Calculated properties

## rhombohedral Li<sub>2</sub>SrZnF<sub>6</sub> (R3, #146)
r2SCAN shifted to the HSE06 gap results
photon energy at which the direct absorption coefficient reaches 1 μm⁻¹: 8.50 eV
calculated optical absorption onset relative to E<sub>g</sub>: 0.64 eV
photon energy at which the direct absorption coefficient reaches 10 μm⁻¹: 8.98 eV
direct optical absorption coefficient α at λ = 589 nm: 0.00 per μm
ideal solar cell efficiency η (thickness L = 0.5 μm, direct absorption): 0.0 %

## monoclinic ZrGe<sub>2</sub>F<sub>8</sub> (C2/m, #12)
r2SCAN+rVV10 shifted to the HSE06 gap results
photon energy at which the direct absorption coefficient reaches 1 μm⁻¹: 5.77 eV
calculated optical absorption onset relative to E<sub>g</sub>: 0.12 eV
photon energy at which the direct absorption coefficient reaches 10 μm⁻¹: 5.82 eV
direct optical absorption coefficient α at λ = 589 nm: 0.00 per μm
ideal solar cell efficiency η (thickness L = 0.5 μm, direct absorption): 0.0 %

## K2TiW3O12 (R-3m)
r2SCAN shifted to the HSE06 gap results
photon energy at which the direct absorption coefficient reaches 1 μm⁻¹: 4.12 eV
calculated optical absorption onset relative to E<sub>g</sub>: 0.22 eV
photon energy at which the direct absorption coefficient reaches 10 μm⁻¹: 4.59 eV
direct optical absorption coefficient α at λ = 589 nm: 0.00 per μm
ideal solar cell efficiency η (thickness L = 0.5 μm, direct absorption): 0.0 %

## triclinic C<sub>12</sub>H<sub>13</sub>B<sub>2</sub>N (P-1, #2)
r2SCAN+rVV10 shifted to the HSE06 gap results
photon energy at which the direct absorption coefficient reaches 1 μm⁻¹: 3.46 eV
calculated optical absorption onset relative to E<sub>g</sub>: 0.10 eV
photon energy at which the direct absorption coefficient reaches 10 μm⁻¹: 3.60 eV
direct optical absorption coefficient α at λ = 589 nm: 0.00 per μm
ideal solar cell efficiency η (thickness L = 0.5 μm, direct absorption): 1.3 %

## orthorhombic K<sub>4</sub>BaBr<sub>6</sub> (Cmcm, #63)
r2SCAN+rVV10 shifted to the HSE06 gap results
photon energy at which the direct absorption coefficient reaches 1 μm⁻¹: 5.61 eV
calculated optical absorption onset relative to E<sub>g</sub>: 0.10 eV
photon energy at which the direct absorption coefficient reaches 10 μm⁻¹: 6.21 eV
direct optical absorption coefficient α at λ = 589 nm: 0.00 per μm
ideal solar cell efficiency η (thickness L = 0.5 μm, direct absorption): 0.0 %

## orthorhombic Cs<sub>2</sub>ZnS<sub>2</sub> (Ibam, #72)
r2SCAN+rVV10 shifted to the HSE06 gap results
photon energy at which the direct absorption coefficient reaches 1 μm⁻¹: 3.95 eV
calculated optical absorption onset relative to E<sub>g</sub>: 0.15 eV
photon energy at which the direct absorption coefficient reaches 10 μm⁻¹: 4.48 eV
direct optical absorption coefficient α at λ = 589 nm: 0.00 per μm
ideal solar cell efficiency η (thickness L = 0.5 μm, direct absorption): 0.1 %

## NH4VO(PO4)·H2O (P21)
r2SCAN+U+rVV10 shifted to the HSE06 gap results
photon energy at which the direct absorption coefficient reaches 1 μm⁻¹: 4.01 eV
calculated optical absorption onset relative to E<sub>g</sub>: 0.02 eV
photon energy at which the direct absorption coefficient reaches 10 μm⁻¹: 5.59 eV
direct optical absorption coefficient α at λ = 589 nm: 0.00 per μm
ideal solar cell efficiency η (thickness L = 0.5 μm, direct absorption): 0.0 %

## RbBa2(N3)5 (P2/c)
r2SCAN shifted to the HSE06 gap results
photon energy at which the direct absorption coefficient reaches 1 μm⁻¹: 5.30 eV
calculated optical absorption onset relative to E<sub>g</sub>: 0.20 eV
photon energy at which the direct absorption coefficient reaches 10 μm⁻¹: 5.60 eV
direct optical absorption coefficient α at λ = 589 nm: 0.00 per μm
ideal solar cell efficiency η (thickness L = 0.5 μm, direct absorption): 0.0 %

## monoclinic LiCuRhF<sub>6</sub> (C2/c, #15)
r2SCAN shifted to the HSE06 gap results
photon energy at which the direct absorption coefficient reaches 1 μm⁻¹: 3.47 eV
calculated optical absorption onset relative to E<sub>g</sub>: 0.04 eV
photon energy at which the direct absorption coefficient reaches 10 μm⁻¹: 3.70 eV
direct optical absorption coefficient α at λ = 589 nm: 0.00 per μm
ideal solar cell efficiency η (thickness L = 0.5 μm, direct absorption): 1.3 %

## K3GeSe3 (C2/m)
r2SCAN+rVV10 shifted to the HSE06 gap results
photon energy at which the direct absorption coefficient reaches 1 μm⁻¹: 2.88 eV
calculated optical absorption onset relative to E<sub>g</sub>: 0.03 eV
photon energy at which the direct absorption coefficient reaches 10 μm⁻¹: 3.24 eV
direct optical absorption coefficient α at λ = 589 nm: 0.00 per μm
ideal solar cell efficiency η (thickness L = 0.5 μm, direct absorption): 5.9 %

## monoclinic RbKSiTeS<sub>2</sub> (C2/m, #12)
r2SCAN+rVV10 shifted to the HSE06 gap results
photon energy at which the direct absorption coefficient reaches 1 μm⁻¹: 3.29 eV
calculated optical absorption onset relative to E<sub>g</sub>: 0.23 eV
photon energy at which the direct absorption coefficient reaches 10 μm⁻¹: 4.14 eV
direct optical absorption coefficient α at λ = 589 nm: 0.00 per μm
ideal solar cell efficiency η (thickness L = 0.5 μm, direct absorption): 1.9 %

## Na5NpO6 (C2/m)
r2SCAN shifted to the HSE06 gap results
photon energy at which the direct absorption coefficient reaches 1 μm⁻¹: 3.31 eV
calculated optical absorption onset relative to E<sub>g</sub>: 0.06 eV
photon energy at which the direct absorption coefficient reaches 10 μm⁻¹: 4.40 eV
direct optical absorption coefficient α at λ = 589 nm: 0.00 per μm
ideal solar cell efficiency η (thickness L = 0.5 μm, direct absorption): 1.7 %

## Cs2RbMgBr5 (Immm)
r2SCAN+rVV10 shifted to the HSE06 gap results
photon energy at which the direct absorption coefficient reaches 1 μm⁻¹: 5.17 eV
calculated optical absorption onset relative to E<sub>g</sub>: 0.26 eV
photon energy at which the direct absorption coefficient reaches 10 μm⁻¹: 6.05 eV
direct optical absorption coefficient α at λ = 589 nm: 0.00 per μm
ideal solar cell efficiency η (thickness L = 0.5 μm, direct absorption): 0.0 %

## C3H10HgI3N (P21/c)
r2SCAN+rVV10 shifted to the HSE06 gap results
photon energy at which the direct absorption coefficient reaches 1 μm⁻¹: 3.13 eV
calculated optical absorption onset relative to E<sub>g</sub>: 0.01 eV
photon energy at which the direct absorption coefficient reaches 10 μm⁻¹: 3.32 eV
direct optical absorption coefficient α at λ = 589 nm: 0.00 per μm
ideal solar cell efficiency η (thickness L = 0.5 μm, direct absorption): 3.2 %

## trigonal Ra<sub>3</sub>HgNb<sub>2</sub>O<sub>9</sub> (P-3m1, #164)
r2SCAN shifted to the HSE06 gap results
photon energy at which the direct absorption coefficient reaches 1 μm⁻¹: 4.51 eV
calculated optical absorption onset relative to E<sub>g</sub>: 0.24 eV
photon energy at which the direct absorption coefficient reaches 10 μm⁻¹: 4.66 eV
direct optical absorption coefficient α at λ = 589 nm: 0.00 per μm
ideal solar cell efficiency η (thickness L = 0.5 μm, direct absorption): 0.0 %

## Cs6AtBr5 (C2/m)
r2SCAN+rVV10 shifted to the HSE06 gap results
photon energy at which the direct absorption coefficient reaches 1 μm⁻¹: 4.85 eV
calculated optical absorption onset relative to E<sub>g</sub>: 0.07 eV
photon energy at which the direct absorption coefficient reaches 10 μm⁻¹: 5.57 eV
direct optical absorption coefficient α at λ = 589 nm: 0.00 per μm
ideal solar cell efficiency η (thickness L = 0.5 μm, direct absorption): 0.0 %